Crystal; Symmetry; Case; Functional; Remark; Result
Ag3PSe4; I-42m, no. 121; hole carriers; HSE06+SOC; -; "thermopower at 300 K for a doping level of 1e+18 cm⁻³ 665 uV/K; thermopower at 300 K for a doping level of 1e+19 cm⁻³ 468 uV/K; thermopower at 300 K for a doping level of 1e+20 cm⁻³ 277 uV/K; thermopower at 300 K for a doping level of 1e+21 cm⁻³ 115 uV/K"
stannite-type Ag2ZnSnS4(001)/cubic SiGe(110) heterojunction; -; -; r²SCAN+rVV10 with HSE06 band edges; -; "VBO (Ag2ZnSnS4 relative to SiGe) -0.286 eV; CBO (Ag2ZnSnS4 relative to SiGe) 0.0312 eV"
Ca4Ti4O11; P1; (100) surface, ending in O over O and Ca2Ti2 and, on the other side, ending in 2 O over O; r²SCAN; -; "average surface energy of the two slab faces 1.11 J/m2; average isotropic surface stress (positive = tensile) 0.8 N/m"
CoFeB2; Pmn21, no. 31; -; r²SCAN; metallic, and in good metals electrons carry most of the heat; "Pugh ratio (K/G) 1.80; vl 7.96 km/s; transverse elastic wave velocity vt 4.49 km/s; average speed of sound 5.00 km/s; ΘD 750 K; minimum lattice thermal conductivity κ_min 2.4 W m-1 K-1"
Sr4ON2; P2/m, no. 10; -; r²SCAN; -; "maximum local magnetic moment 0.26 Bohr magnetons; saturation magnetic polarisation Js 0.00 T; Fermi-level spin polarization magnitude 53 %; energy of the lowest non-ferromagnetic order relative to the ferromagnetic state -49 meV per magnetic atom"
AgPuNa2Sb2; Pmc21, no. 26; -; r²SCAN+rVV10; -; "number of electrons in occupied 6d states per Pu atom 2.4; number of electrons in occupied 5f states per Pu atom 5.4; centroid of the occupied Pu 5f PDOS (EF = 0) -1.22 eV; number of electrons in occupied 4d states per Ag atom 9.8; centroid of the occupied Ag 4d PDOS (EF = 0) -4.85 eV; number of electrons in occupied 5s states per Sb atom 1.6"
Al4InN5; Imm2, no. 44; biaxially strained by -2% in the (001) plane; r²SCAN; -; "unit-cell edge length a 3.098 Å; lattice parameter b 15.63 Å; c-axis length 4.576 Å; ρ 4.388 g/cm^3; average nearest-neighbour interatomic distance 1.897 Å; shortest bond length from Al to its first coordination sphere 1.861 Å"
tetragonal NbAs(103)/B3 BeTe(110) junction; -; -; r²SCAN+rVV10; this method failed a lab check: work of separation; work of separation W_sep 0.413 J/m2